Calculated properties

crystal; symmetry; system; functional; remark; result; observed
PbHgGdLi; F4̄3m, no. 216; -; r²SCAN; -; "energy above hull 13 meV/atom; cohesive energy 2.73 eV/atom; states at Fermi level 0.17 per eV per atom; unenhanced Sommerfeld coefficient 1.60 mJ/(mol K²); density 9.70 g/cm³; formation energy with spin-orbit coupling -0.550 eV/atom"; -
Al₄Cu₂Fe; R3̄m, no. 166; -; PBEsol+DMFT; -; electronic heat capacity coefficient γ 7.049 mJ/(mol K²); -
PdMgLa; P6̄2m, no. 189; -; r²SCAN; -; "heat capacity at constant pressure at 300 K 75.3 J/(mol K); specific heat at 300 K 0.279 J/(g K); electrons part of heat capacity 1.5 J/(mol K)"; -
Ca2LaTaN4; Pmn21; -; r²SCAN; -; "vibrational entropy (50 K) 15.2 J/(mol K); vibrational entropy (100 K) 49.6 J/(mol K); vibrational entropy (200 K) 119.2 J/(mol K); vibrational entropy (298 K) 176.8 J/(mol K); vibrational entropy (600 K) 299.2 J/(mol K); vibrational entropy (1000 K) 396.8 J/(mol K)"; -
PdSe2; Pnnm; -; r²SCAN; -; "energy above hull 51 meV/atom; cohesive energy 3.33 eV/atom; states at Fermi level 0.58 per eV per atom; unenhanced Sommerfeld coefficient 4.08 mJ/(mol K²); density 7.03 g/cm³"; PdSe2 (distorted pyrite-type orthorhombic, Pbca): density 6.77 g/cm³
Zr₂La₂O₇ pyrochlore; -; element: La; r²SCAN, harmonic, at constant volume; -; harmonic heat capacity at 298 K by r2SCAN 222 J/(mol K); -
glassy Cu₀.₅₈Zr₀.₄₂; -; -; r²SCAN; a learned potential made the glass; "vibrational entropy at 300 K 4.41 k_B per atom; zero-point energy 27.4 meV/atom"; -
Pd₄W; I4/mmm, no. 139; -; PBEsol+DMFT; -; electronic heat capacity coefficient γ 7.280 mJ/(mol K²); -
Ga₄Pt₆Ba; P6̄m2, no. 187; -; r²SCAN; -; "energy above hull 38 meV/atom; cohesive energy 5.06 eV/atom; states at Fermi level 0.47 per eV per atom; unenhanced Sommerfeld coefficient 12.2 mJ/(mol K²); density 13.97 g/cm³; formation energy with spin-orbit coupling -0.706 eV/atom"; -
BiSn; Imm2, no. 44; -; r²SCAN+rVV10; -; "energy above hull 93 meV/atom; cohesive energy 2.91 eV/atom; states at Fermi level 0.53 per eV per atom; unenhanced Sommerfeld coefficient 2.52 mJ/(mol K²); density 8.96 g/cm³; formation energy with spin-orbit coupling 0.106 eV/atom"; -
ZrMn₂Li₃Se₆; C2/m, no. 12; -; r²SCAN; -; "energy above hull 21 meV/atom; cohesive energy 3.92 eV/atom; states at Fermi level 0.33 per eV per atom; unenhanced Sommerfeld coefficient 9.4 mJ/(mol K²); density 4.81 g/cm³"; -
Ga₅Ba₅Sb; P6̄m2, no. 187; -; r²SCAN; -; "energy above hull 16 meV/atom; cohesive energy 3.15 eV/atom; states at Fermi level 0.23 per eV per atom; unenhanced Sommerfeld coefficient 5.8 mJ/(mol K²); density 5.65 g/cm³; formation energy with spin-orbit coupling -0.699 eV/atom"; -
CoTiGe; P6̄2m, no. 189; +3.6% (0001) biaxial strain, out-of-plane dimension fixed; PBEsol+DMFT; -; electronic heat capacity coefficient γ 9.690 mJ/(mol K²); -
ZnCo; Pmmn, no. 59; -; PBEsol+DMFT; -; electronic heat capacity coefficient γ 19.144 mJ/(mol K²); -
LaSF; P6̄m2, no. 187; -; r²SCAN; -; entropy at 298.15 K 88.50 J/(mol K); -
NbHf₂Se₆; C2/m, no. 12; -; r²SCAN+rVV10; -; "energy above hull 59 meV/atom; cohesive energy 5.35 eV/atom; states at Fermi level 0.35 per eV per atom; unenhanced Sommerfeld coefficient 7.38 mJ/(mol K²); density 6.91 g/cm³; formation energy with spin-orbit coupling -1.307 eV/atom"; -
Ag₃Ti₂; I4/mmm, no. 139; at p = 15 GPa; PBEsol+DMFT; -; electronic heat capacity coefficient γ 21.610 mJ/(mol K²); -
CuNi₄La; Cmmm, no. 65; -; r²SCAN; -; "energy above hull 11 meV/atom; cohesive energy 4.62 eV/atom; states at Fermi level 0.73 per eV per atom; unenhanced Sommerfeld coefficient 10.32 mJ/(mol K²); density 8.53 g/cm³"; CuNi4La (Haucke compound, P6/mmm): Sommerfeld coefficient 31.8 mJ/(mol K²) (polycrystal, low-temperature calorimetry)
Ba8ZnIn2; C2/m; -; r²SCAN; -; "energy above hull 13 meV/atom; cohesive energy 2.33 eV/atom; states at Fermi level 0.60 per eV per atom; unenhanced Sommerfeld coefficient 15.5 mJ/(mol K²); density 4.57 g/cm³"; -
Ti6AuIn; Pm-3; at 1.5 GPa; PBEsol+DMFT; -; electronic heat capacity coefficient γ 27.472 mJ/(mol K²); -
NiPbF₆; R3̄, no. 148; -; r²SCAN+U; -; "vibrational entropy (50 K) 19.2 J/(mol K); vibrational entropy (100 K) 62.4 J/(mol K); vibrational entropy (200 K) 144.0 J/(mol K); vibrational entropy (298 K) 207.2 J/(mol K); vibrational entropy (600 K) 335.2 J/(mol K); vibrational entropy (1000 K) 434.4 J/(mol K)"; -
A15 AuV₃; -; -1% uniaxial strain parallel to [001]; PBEsol+DMFT; -; electronic heat capacity coefficient γ 37.140 mJ/(mol K²); -
Au₂PtY; I4/mmm, no. 139; -; r²SCAN; -; "energy above hull 48 meV/atom; cohesive energy 4.98 eV/atom; states at Fermi level 0.35 per eV per atom; unenhanced Sommerfeld coefficient 3.28 mJ/(mol K²); density 15 g/cm³; formation energy with spin-orbit coupling -0.805 eV/atom"; -
MgYCa; P4/nmm, no. 129; -; r²SCAN; -; "energy above hull 26 meV/atom; cohesive energy 2.69 eV/atom; states at Fermi level 0.88 per eV per atom; unenhanced Sommerfeld coefficient 6.24 mJ/(mol K²); density 2.60 g/cm³"; -
ZnRh₂Si; Fm3̄m, no. 225; -; r²SCAN; -; "energy above hull 38 meV/atom; cohesive energy 4.95 eV/atom; states at Fermi level 0.32 per eV per atom; unenhanced Sommerfeld coefficient 3.08 mJ/(mol K²); density 9.71 g/cm³"; -
Sn₂InCa₃; P4/mmm, no. 123; -; r²SCAN; -; "energy above hull 88 meV/atom; cohesive energy 3.16 eV/atom; states at Fermi level 0.39 per eV per atom; unenhanced Sommerfeld coefficient 5.46 mJ/(mol K²); density 4.60 g/cm³; formation energy with spin-orbit coupling -0.630 eV/atom"; -
Ga₄RhNi₃Y₂; P4̄m2, no. 115; -; r²SCAN; -; "energy above hull 14 meV/atom; cohesive energy 4.58 eV/atom; states at Fermi level 0.59 per eV per atom; unenhanced Sommerfeld coefficient 13.8 mJ/(mol K²); density 7.48 g/cm³"; -
TaCuBa₂S₅; Cmc2₁, no. 36; -; r²SCAN; -; "energy above hull 82 meV/atom; cohesive energy 4.96 eV/atom; states at Fermi level 0.10 per eV per atom; unenhanced Sommerfeld coefficient 2.16 mJ/(mol K²); density 5.21 g/cm³; formation energy with spin-orbit coupling -1.544 eV/atom"; -
TiNiO₃; R3c, no. 161; -; r²SCAN+U; -; "isochoric heat capacity (50 K) 7.0 J/(mol K); isochoric heat capacity (100 K) 31.0 J/(mol K); isochoric heat capacity (200 K) 72.5 J/(mol K); isochoric heat capacity (298 K) 94.0 J/(mol K); isochoric heat capacity (600 K) 115.5 J/(mol K); isochoric heat capacity (1000 K) 121.0 J/(mol K)"; TiNiO3 (R-3): heat capacity 99.25 J/(mol K) (298 K)
NaAgSbBr6; P312; -; r²SCAN+rVV10; -; "energy above hull 53 meV/atom; cohesive energy 2.53 eV/atom; states at Fermi level 0.59 per eV per atom; unenhanced Sommerfeld coefficient 12.51 mJ/(mol K²); density 4.48 g/cm³; formation energy with spin-orbit coupling -0.748 eV/atom"; -
Ba₃AlB₃O₉; R3̄, no. 148; -; r²SCAN; -; "isochoric heat capacity (50 K) 50 J/(mol K); isochoric heat capacity (100 K) 122 J/(mol K); isochoric heat capacity (200 K) 213 J/(mol K); isochoric heat capacity (298 K) 267 J/(mol K); isochoric heat capacity (600 K) 344 J/(mol K); isochoric heat capacity (1000 K) 376 J/(mol K)"; -
Zn₅Ba; Cmcm, no. 63; -; r²SCAN; -; "energy above hull 0.0 meV/atom; cohesive energy 1.83 eV/atom; states at Fermi level 0.37 per eV per atom; unenhanced Sommerfeld coefficient 5.16 mJ/(mol K²); density 6.54 g/cm³"; -